DFT results

When Mo2NiPt (Pmm2) is calculated with EAM (force field), the unit cell volume is 59.37 Å³ and the number of formula units Z is 1.
When F4LiTi (Cmmm) is calculated with r2SCAN+U, the conventional cell volume is 133.4 Å³ and the number of formula units Z is 2.